Crystal & Symmetry & System & Theory & Remark & E$_{bind}$ (single P interstitial) [eV] \\
\hline
VMoC & P3m1 & interstitial P & DFT (r2SCAN) & with the framework broken & -1.57 \\